Calculations on Ca2YAu2AgIn3 (010) (Amm2) (20.3 Å film) with AM05 yield a calculated energy gap of 0.00 eV.

Calculations on MgMnF6 (R-3) with r2SCAN+U yield an E_f of -3.05 eV atom⁻¹.

Calculations on Zr3MoRu2 (P4/mmm) with PET-OMAD-S (machine-learned potential) yield a lowest q = 0 optical phonon frequency ν_opt (minus sign if imaginary) of 76.22 cm-1.

Calculations on C14H9ClF2O2S (P-1) with r2SCAN+rVV10 yield an E_f of -0.23 eV atom⁻¹.

Calculations on TiMnCu4Al2 (P4/mmm) with r²SCAN yield a ρλ along the worst axis of 16.0 ×10⁻¹⁶ Ω m² and a spin polarization P of the electric current of -5 %.

With HSE, we obtain for Y2SnTe4 (C2/m) an electronic dielectric constant of 10.3, an optical index n of 3.20, a birefringence of 0.309, an optical reflectivity at photon energies below E_g of 0.275 and an electronic polarizability of 44.3 Å³ per formula unit.

With GFN1-xTB (tight binding), we obtain for B20 CoSi (P2_13) (-1% uniaxial strain along [111]) a V/N of 11.5 Å3/atom.

Calculations on a silver-on-magnesium substitution in BaMgZn2 (R-3m) (25% Ag) with GGA-PBEsol yield a mean density of states in a window of roughly ±0.4 eV centred on E_F of 0.689 states/eV per atom.